Computed values

GaP(110) (F-43m)/MgAl$_{2}$O$_{4}$(110) (Fd-3m) by r²SCAN+rVV10 => work of separation 1.18 J/m², shortest distance across 1.93 Å, interface dipole 1.17 eV
Au(111) (Fm-3m)/RbIO$_{3}$(11-20) (R3m) by r²SCAN+rVV10 (remark: this method failed a lab check: work of separation) => work of separation 0.48 J/m²
YPtSb(110) (F-43m)/HfS$_{2}$(0001) (P-3m1) by r²SCAN+rVV10 => work of separation 0.755 J/m², shortest distance across 2.56 Å, interface dipole -1.28 eV
HgCdAsBr (2L) by r²SCAN+rVV10 => work of separation 0.362 J/m², shear stiffness 9.8 GPa/nm, gap between the layers' outermost nuclei 0.217 Å
Pm-3m RuAl(111) on Cm ScAl3N4(010) [wurtzite (11-20)] by r²SCAN+rVV10 (remark: this method failed a lab check: work of separation) => work of separation 2.68 J/m²
Pm-3m VRh3(111) on P63/m PrBr3(10-10) by r²SCAN+rVV10 (remark: this method failed a lab check: work of separation) => work of separation 0.67 J/m²
TiC(100) (Fm-3m)/ZnTe(100) (F-43m) by r²SCAN+rVV10 (remark: this method failed a lab check: work of separation) => work of separation 0.885 J/m²
ZrNi$_{3}$(10-10) (P6$_{3}$/mmc)/MgGeO$_{3}$(110) (C2/c) by r²SCAN+rVV10 (remark: this method failed a lab check: work of separation) => work of separation 1.61 J/m²
Zr$_{2}$Ni(211) (I4/mcm)/La$_{2}$O$_{2}$S(0001) (P-3m1) by r²SCAN+rVV10 (remark: this method failed a lab check: work of separation) => work of separation 1.96 J/m²
Mo$_{2}$C(111) (Pbcn)/W(110) (Im-3m) by r²SCAN+rVV10 => work of separation 4.99 J/m², shortest distance across 2.22 Å, contact potential -0.859 eV
P-3m1 Ni2In3(01-11) on Pm-3m CoGa(110) by r²SCAN+rVV10 => work of separation 2.32 J/m², shortest distance across 2.33 Å, contact potential -0.68 eV
Ti$_{2}$AlC(0001) (P6$_{3}$/mmc)/YNiBi(110) (F-43m) by r²SCAN+rVV10 (remark: this method failed a lab check: work of separation) => work of separation 3.09 J/m²
Pm-3m CoAl(100) on Fm-3m LaP(100) by r²SCAN+rVV10 (remark: this method failed a lab check: work of separation) => work of separation 3.43 J/m²
LiF(100) (Fm-3m)/SnO(001) (P4/nmm) by r²SCAN+rVV10 => work of separation 0.226 J/m², shortest distance across 3.36 Å, interface dipole -0.207 eV
Y$_{2}$Si$_{2}$O$_{7}$(110) (C2/m)/InF$_{3}$(10-11) (R-3c) by r²SCAN+rVV10 => work of separation 1.78 J/m², shortest distance across 2.08 Å, interface dipole -2.14 eV
KF(100) (Fm-3m)/Bi$_{2}$O$_{2}$Se(101) (I4/mmm) by r²SCAN+rVV10 => work of separation 0.410 J/m², shortest distance across 2.55 Å, interface dipole -0.817 eV
ZrN(100) (Fm-3m)/Zr(10-10) (P6$_{3}$/mmc), fit 3 by r²SCAN+rVV10 => work of separation 2.81 J/m², shortest distance across 2.37 Å, contact potential -1.68 eV
C2/c Nb2O5(001) on P63/mmc BaAgSb(10-12) by r²SCAN+rVV10 => work of separation 1.19 J/m², shortest distance across 2.65 Å, interface dipole 1.45 eV
Pnma ZrGe(010) on P-31m SrSb2O6(10-11) by r²SCAN+rVV10 (remark: this method failed a lab check: work of separation) => work of separation 2.46 J/m²
Mn$_{3}$Ga(001) (I4/mmm)/Pd(100) (Fm-3m) by r²SCAN+rVV10 => work of separation 5.47 J/m², shortest distance across 2.64 Å, contact potential -0.983 eV
TiAl$_{3}$(112) (I4/mmm)/LaCuO$_{3}$(10-14) (R-3c) by r²SCAN+rVV10 => work of separation 5.03 J/m², shortest distance across 1.77 Å, contact potential -1.78 eV
ZrS$_{2}$(0001) (P-3m1)/Bi$_{2}$Se$_{3}$(0001) (R-3m) by r²SCAN+rVV10 => work of separation 0.245 J/m², shortest distance across 3.41 Å, interface dipole 0.140 eV
LuMg(110) (Pm-3m)/YbIn(110) (Pm-3m) by r²SCAN+rVV10 => work of separation 2.25 J/m², shortest distance across 3.15 Å, contact potential 0.22 eV
InGaP$_{2}$(001) (P-4m2) [zincblende (100)]/GaAs(100) (F-43m), fit 2 by r²SCAN+rVV10 => work of separation 2.38 J/m², shortest distance across 2.37 Å, interface dipole -0.378 eV
GeSb$_{2}$Te$_{4}$(0001) (R-3m)/CuSbS$_{2}$(100) (Pnma) by r²SCAN+rVV10 => work of separation 0.264 J/m², shortest distance across 3.32 Å, interface dipole -0.496 eV
C2/m As2Te3(201) on P63cm YInO3(10-10) by r²SCAN+rVV10 => work of separation 0.34 J/m², shortest distance across 2.70 Å, interface dipole 0.02 eV
Li$_{3}$PO$_{4}$(100) (Pnma)/BaZnO$_{2}$(0001) (P3$_{1}$21) by r²SCAN+rVV10 => work of separation 1.37 J/m², shortest distance across 1.95 Å, interface dipole 0.11 eV
Al$_{2}$O$_{3}$(11-23) (R-3c)/CaGeN$_{2}$(110) (I-42d) by r²SCAN+rVV10 => work of separation 1.91 J/m², shortest distance across 1.79 Å, interface dipole 0.16 eV
MgF$_{2}$(101) (P4$_{2}$/mnm)/GeTe(11-20) (R3m), fit 2 by r²SCAN+rVV10 => work of separation 0.245 J/m², shortest distance across 2.81 Å, interface dipole 0.214 eV
Rb$_{3}$AuO(110) (Pm-3m)/AlP(110) (F-43m) by r²SCAN+rVV10 => work of separation 0.420 J/m², shortest distance across 3.52 Å
Zr(10-11) (P6$_{3}$/mmc)/Gd$_{2}$BiO$_{2}$(101) (I4/mmm), fit 3 by r²SCAN+rVV10 => work of separation 2.27 J/m², shortest distance across 2.08 Å, contact potential 0.279 eV
RuO$_{2}$(110) (P4$_{2}$/mnm)/YGe$_{3}$(010) (Cmcm) by r²SCAN+rVV10 => work of separation 3.47 J/m², shortest distance across 2.14 Å, contact potential 2.77 eV